Computed values

Zn6(IO6)2(O2) (space group No. 2); DFT-r2SCAN; cell volume (Z = 1): 295.0 Å³
ZnO (space group No. 129); rVV10; cell volume: 55.15 Å³; number of atoms in the cell: 4
BaCaGa4O8 (space group No. 44); DFT-r2SCAN; cell volume: 391.2 Å³; number of formula units Z: 2
Ta2TiNb3 (space group No. 166); DFT-HSE06; cell volume (hexagonal axes, 18 atoms): 323.6 Å³